wurtzite LiF (#186) | PET-OMat-S (machine-learned potential) | unit cell volume (4 atoms): 41.31 Å³ | volume per atom: 10.33 Å³
tetragonal Li5PSe (#123) | PET-OMat-S (machine-learned potential) | unit cell volume (Z = 1): 106.1 Å³
CaSb2Co2O7 (C2) | PBE+U | cell volume V (24 atoms): 392.4 Å³
PdPt3 (Pm-3m) | SevenNet-0 (machine-learned potential) | conventional cell volume: 62.55 Å³ | number of formula units Z: 1
monoclinic SF2 (#5) | r2SCAN+D4 | conventional cell volume (6 atoms): 109.4 Å³
cubic Mg4SO3 (#221) | GGA-PBE | unit cell volume (8 atoms): 96.03 Å³
hexagonal SrZnSn (#194) | r²SCAN | unit-cell volume: 169.3 Å³ | number of formula units Z: 2
monoclinic MgVF5 (#15) | GGA-PBEsol | unit cell volume (Z = 4): 344.5 Å³
orthorhombic Pb3ZnS4 (#31) | PET-MAD-S 1.6 (machine-learned potential) | unit-cell volume: 406.6 Å³ | number of atoms in the cell: 16
orthorhombic ZnHfO3 (#38) | SOGGA | cell volume: 166.9 Å³ | number of atoms in the cell: 10 | volume per atom: 16.69 Å³
WRe (Pm-3m) | optB86b-vdW | unit cell volume (2 atoms): 30.86 Å³ | volume per atom: 15.43 Å³
Ca2AgSi (Fm-3m) | WC | unit cell volume: 369.5 Å³ | number of atoms in the cell: 16
NiSb2 (Pnnm) | DFT-LDA | cell volume V: 120.9 Å³ | number of formula units Z: 2
Ca4AsSbO (I4mm) | DFT-LDA | unit cell volume: 318.1 Å³ | number of atoms in the cell: 14
chalcopyrite CuFeS2 | r²SCAN | unit cell volume (16 atoms): 287.5 Å³
ε-FeSi | r²SCAN | cell volume: 85.45 Å³ | number of atoms in the cell: 8 | volume per atom: 10.68 Å³
rhombohedral KNa2Au3Sb2 (#166) | SG4 | cell volume V (hexagonal axes, Z = 3): 611.3 Å³
Co4PdPtNi8 (P2/m) | EAM (force field) | volume of the conventional unit cell (14 atoms): 162.7 Å³ | volume per atom: 11.62 Å³
hexagonal RbLuO2 (#194) | r2SCAN+D3(BJ) | unit cell volume: 128.1 Å³ | number of atoms in the cell: 8 | volume per atom: 16.01 Å³
Mn5ZnGa4 (P4/mmm) | r²SCAN | volume of the conventional unit cell: 140.8 Å³ | number of atoms in the cell: 10 | volume per atom: 14.08 Å³
tetragonal LaV2Si2C (#123) | GGA-PBEsol | cell volume: 90.75 Å³ | number of atoms in the cell: 6
tetragonal Hf3MnFe2 (#123) | r²SCAN | volume of the unit cell: 96.18 Å³ | number of atoms in the cell: 6
orthorhombic NbMnB4 (#47) | GGA-PBEsol | unit cell volume: 50.22 Å³ | number of formula units Z: 1 | volume per atom: 8.369 Å³
orthorhombic Na3Ga2Bi3 (#63) | r2SCAN+rVV10 | unit cell volume: 914.9 Å³ | number of atoms in the cell: 32
tetragonal CaPt2ZnGe (#129) | r2SCAN+D3(BJ) | volume of the conventional unit cell (Z = 2): 181.1 Å³
Mo3Cu2Al3 (P3m1) | GGA-PBEsol | cell volume (8 atoms): 121.0 Å³ | volume per atom: 15.13 Å³
rhombohedral Hf2BiAs (#166) | r²SCAN | conventional cell volume (hexagonal axes): 272.3 Å³ | number of atoms in the cell: 12 | volume per atom: 22.69 Å³
orthorhombic Cs2ZnSn3Se8 (#19) | vdW-DF3-opt2 | volume of the unit cell: 1792 Å³ | number of formula units Z: 4
zinc-blende GaN (F-43m) | PET-OMAD-S (machine-learned potential) | unit-cell volume (8 atoms): 91.08 Å³
FeVO4 (C2/m) | r²SCAN (remark: not the ground state) | volume of the unit cell: 279.1 Å³ | number of formula units Z: 4 | volume per atom: 11.63 Å³
orthorhombic Cs2Mg2(NH2)Br5 (#38) | r2SCAN+rVV10 | unit cell volume: 619.2 Å³ | number of atoms in the cell: 24
body-centered orthorhombic BeH2 | LAK | cell volume V (36 atoms): 291.2 Å³